Simulation summary

- YAl0.25In0.75O3/KNbO3 heterojunction grown on SrTiO3(001): a dielectric-dependent hybrid + spin-orbit coupling (remark: this method failed a lab check: barrier for electrons) conduction band offset ΔE_c (positive if lower in YAl0.25In0.75O3) -2.613 eV